First-principles data

| crystal | symmetry | theory | result |
|---|---|---|---|
| Ba₃AuBi₃ | Imm2 | r2SCAN+rVV10 | theoretical density 7.71 g/cm³ |
| Mg₄Nb₂WO₁₂ | R3̄ | r²SCAN | theoretical density 5.42 g/cm³; formation energy with respect to competing phases 47 meV atom⁻¹; E_coh per atom 6.09 eV per atom |